Computed values

TiTa2Nb2 (C2/m); Eliashberg theory (on r²SCAN's linear response, with PBEsol's spin-orbit correction); ξ_0 (clean limit) 7.7 nm; λ × mean-squared phonon energy from r2SCAN (SOC correction included, if any) 393 meV²; Allen-Dynes logarithmic average frequency ω_ln (r2SCAN, any SOC correction included) 13.3 meV